Calculated properties

BiPd₉Nb₂ in P4/mmm, tetragonal
functional: r2SCAN
volume of the unit cell: 192.7 Å³
number of atoms in the cell: 12

Au₂AsPSe₈ in C2, monoclinic
functional: AM05
cell volume V: 649.3 Å³
number of formula units Z: 2
volume per atom: 27.05 Å³

VHf₃O₈ in P4̄m2, tetragonal
functional: PBE
conventional cell volume: 131.3 Å³
number of atoms in the cell: 12
volume per atom: 10.94 Å³

CuPt₇Lu₆ in R3̄, rhombohedral
functional: MS2
cell volume V (hexagonal axes): 791.7 Å³
number of formula units Z: 3